Calculated properties

Task: estimate the rev-vdW-DF2 result for In3B3N4P2 [Amm2, orthorhombic] (5 GPa).
Answer: computed band gap 0.0 eV

Task: estimate the HSE06 result for InAgSbSe4 [Imma, orthorhombic].
Answer: computed band gap 0.0 eV

Task: estimate the r2SCAN result for GaPtLa [P6_3/mmc, hexagonal].
Answer: computed band gap 0.0 eV

Task: estimate the r2SCAN result for ZnNi2Co [Pmmm, orthorhombic].
Answer: computed band gap 0.0 eV

Q: What does HSE06 give for BiYO2Se [Cmcm, orthorhombic]?
A: The computed band gap is 2.3 eV.

Q: What does r²SCAN+U+rVV10 give for MnSrRb2Br6 [Fm-3m, cubic]?
A: The computed band gap is 4.4 eV.

Q: What does HSE06 give for Sb2O3 [C2/m, monoclinic]?
A: The computed band gap is 2.6 eV.
In the lab, Sb2O3 (phase not stated) shows a band gap of 4.2 eV.

Q: What does HSE06+D3 give for Ga2AgP5 [I-42m, tetragonal]?
A: The computed band gap is 1.6 eV.

Q: What does r2SCAN give for Ni2TiScH6 [Amm2, orthorhombic]?
A: The computed band gap is 0.0 eV.

Task: estimate the LDA result for α-SrSiO3 [C2/c] (+2.4% uniaxial strain along [010]).
Answer: computed band gap 4.6 eV

Q: What does PBEsol+DMFT give for PdNi7 [P-6m2]?
A: The computed band gap is 0.0 eV.

Q: What does PBEsol give for Co3Ru7Mo2 [Pm, monoclinic] (shear strain of +2.25% between the [100] and [010] directions)?
A: The computed band gap is 0.0 eV.

Q: What does HSE06 give for RuGdSr2O6 [P2_1/c, monoclinic]?
A: The computed band gap is 2.4 eV.

Q: What does r2SCAN give for Sc6Pd7Al16 [Fm-3m]?
A: The computed band gap is 0.0 eV.

Q: What does HSE06 give for a (11-20) slab of CaSrNF [R3m, rhombohedral] (5.4 Å thick film)?
A: The computed band gap is 1.0 eV.

Q: What does HSE06 give for ZrMnF6 [Fm-3m, cubic] (constrained to the MnTiF6 lattice)?
A: The computed band gap is 4.9 eV.